Compound & Symmetry & Method & Remark & Result \\
\hline
V$_2$TiW$_3$C$_6$ & P3m1, #156 & optPBE-vdW & - & unit cell volume (Z = 1) 120.9 Å³; volume per atom 10.08 Å³ \\
rhombohedral NbLiO$_3$ & R3c, #161 & DFT-PBEsol & - & conventional cell volume (hexagonal axes, Z = 6) 315.2 Å³; volume per atom 10.51 Å³ \\
B2 AlCo & - & EAM (force field) & - & unit cell volume (2 atoms) 26.15 Å³ \\
SnHfO$_4$ & Pmma, #51 & PET-MAD-S 1.6 (machine-learned potential) & - & volume of the unit cell (Z = 2) 244.0 Å³ \\
YN$_2$ & C2/c, #15 & GAM & - & cell volume 157.4 Å³; number of atoms in the cell 12 \\
SrPt & Cmcm & DFT-r2SCAN & - & volume of the unit cell 211.4 Å³; number of atoms in the cell 8; volume per atom 26.42 Å³ \\
Y$_3$LaSe$_6$ & P2$_1$/m, #11 & r²SCAN+rVV10 & - & cell volume 539.0 Å³; number of formula units Z 2; volume per atom 26.95 Å³ \\
PtNb$_5$ & C2/m, #12 & PET-OMat-S (machine-learned potential) & - & unit-cell volume (12 atoms) 213.9 Å³ \\
NaCl-type InAs & - & MS-B86bl & - & unit-cell volume (Z = 4) 184.6 Å³ \\
Bi2OS2 & P4/nmm & MACE-MPA-0+D3(BJ) (machine-learned potential) & - & cell volume 215.3 Å³; number of formula units Z 2 \\
double perovskite ReNiSr$_2$O$_6$ & - & PET-OMat-S (machine-learned potential) & - & volume of the unit cell (Z = 2) 251.7 Å³ \\
AuIr$_2$Ti$_3$ & P4/mmm, #123 & DFT-r2SCAN & - & volume of the conventional unit cell 93.60 Å³; number of atoms in the cell 6 \\
BaSi4O9 & P-6c2 & DFT-PBEsol & - & unit cell volume 344.2 Å³; number of formula units Z 2 \\
ordered InGa$_{0.5}$Al$_{0.5}$O$_3$ & R3, #146 & DFT-PBEsol & - & unit cell volume (hexagonal axes, 30 atoms) 326.1 Å³ \\
Ge$_9$Si$_2$C$_5$ & Pm, #6 & DFT-PBEsol & - & unit cell volume 263.9 Å³; number of formula units Z 1 \\
TiSTe & P3m1, #156 & r²SCAN+D3(BJ) & - & unit cell volume (Z = 3) 210.2 Å³; volume per atom 23.36 Å³ \\
MoW$_3$ & Pm$\bar{3}$n, #223 & revTPSS & - & volume of the unit cell 127.9 Å³; number of formula units Z 2; volume per atom 15.99 Å³ \\
Ni$_3$Si & Fm$\bar{3}$m, #225 & DFT-PBE & - & cell volume V (Z = 4) 174.1 Å³; volume per atom 10.88 Å³ \\
SnGeSi$_2$ & I$\bar{4}$2d, #122 & r²SCAN+rVV10 & - & unit cell volume 382.2 Å³; number of formula units Z 4; volume per atom 23.89 Å³ \\
Al$_{10}$Cr$_2$Mg & Cmcm, #63 & DFT-r2SCAN & - & volume of the unit cell (Z = 4) 848.1 Å³ \\
ZnMnCdSe$_3$ & Imm2, #44 & DFT-PBEsol & not the ground state & conventional cell volume (12 atoms) 299.3 Å³ \\
Gd2S3-type Sc$_2$O$_3$ & - & rigid-ion Morse (force field) & - & unit cell volume 224.8 Å³; number of formula units Z 4; volume per atom 11.24 Å³ \\
1T-TiTe$_2$ & P$\bar{3}$m1, #164 & r²SCAN+rVV10 & - & unit-cell volume (3 atoms) 81.96 Å³ \\
hexagonal perovskite barium nickelate & - & r²SCAN+U & - & volume of the unit cell 132.1 Å³; number of formula units Z 2 \\
AlSc$_{12}$Se$_{16}$ & I$\bar{4}$3m, #217 & DFT-r2SCAN & - & conventional cell volume (Z = 2) 1284 Å³; volume per atom 22.13 Å³ \\
ordered Sn$_{0.25}$Si$_{0.75}$O$_2$ & C2/m, #12 & rigid-ion Morse (force field) & - & cell volume V (24 atoms) 220.1 Å³ \\
La$_3$Cs$_3$Te$_5$S & Cm, #8 & TM & - & volume of the conventional unit cell 977.4 Å³; number of formula units Z 2 \\
TiScIn$_2$O$_6$ & I4/m, #87 & MACE-MPA-0 (machine-learned potential) & - & cell volume V 249.6 Å³; number of formula units Z 2 \\
CaLa2Ir & R-3m & DFT-r2SCAN & - & volume of the unit cell (hexagonal axes) 457.6 Å³; number of atoms in the cell 12 \\
SnZn$_2$SiN$_4$ & P2$_1$, #4 & r²SCAN+rVV10 & - & volume of the conventional unit cell 186.7 Å³; number of formula units Z 2 \\
NbScPr$_2$O$_7$ & Imma, #74 & DFT-r2SCAN & - & volume of the conventional unit cell 598.0 Å³; number of atoms in the cell 44 \\
Nb5W2Re2Sn & R-3m & DFT-r2SCAN & - & unit cell volume (hexagonal axes) 513.0 Å³; number of atoms in the cell 30; volume per atom 17.10 Å³ \\